Simulation summary

At the DFT-r2SCAN level, Fe3Ni8 (P4/mmm) shows a unit-cell volume of 478.7 Å³, a number of atoms in the cell of 44 and a volume per atom of 10.88 Å³. At the DFT-r2SCAN level, La₁₂Ce₄OTe₃₁ (Cm) shows a unit cell volume (Z = 2) of 3114 Å³. According to DFT-PBEsol, GaAl₄Sb₅ (I4̄m2) has a unit cell volume (20 atoms) of 581.2 Å³. At the r2SCAN+D4 level, Sb₁₀Se₃ (R3̄m) shows a cell volume (hexagonal axes, Z = 3) of 1156 Å³. At the DFT-PBEsol level, YMgPd₆ (P4/mmm) shows a unit-cell volume (Z = 1) of 126.6 Å³ and a volume per atom of 15.82 Å³. According to vdW-DF, Na2PtH6 (Fm-3m) has a unit cell volume of 411.5 Å³ and a number of atoms in the cell of 36. At the DFT-PBEsol level, Co2Ni3PtSi6 (Pm) shows a unit cell volume of 140.6 Å³ and a number of formula units Z of 1. According to DFT-r2SCAN, CuCrO₂ (R3̄m) has a unit cell volume (hexagonal axes, Z = 3) of 129.8 Å³. At the DFT-PBE level, Fe₅B₂Ge (I4/mcm) shows a cell volume V (Z = 4) of 329.1 Å³. At the r2SCAN+rVV10 level, ZnIn (P63/mmc) shows a conventional cell volume (Z = 2) of 82.68 Å³ and a volume per atom of 20.67 Å³. At the PBE+D3(BJ) level, BiSbTe₃ (P2/m) shows a conventional cell volume of 324.5 Å³ and a number of formula units Z of 2. At the DFT (LDA) level, NbWMo₂S₈ (P6̄m2) shows a unit-cell volume (Z = 1) of 207.4 Å³.